CoPd7 (Fm-3m) was studied in PBEsol (remark: doubtful), where its total magnetic moment equals 4.66 μB per formula unit.

BaSrCo4O8 (No. 147) was studied in HSE06 (remark: another spin order may be lower), where its total magnetic moment equals 4.00 μB per formula unit.

Within r2SCAN, FeBe2 (Fd-3m) is found to have a total magnetic moment of 2.18 μB per formula unit.

NiPd (R-3m) was studied in r2SCAN, where its total magnetic moment equals 1.2 μB per formula unit.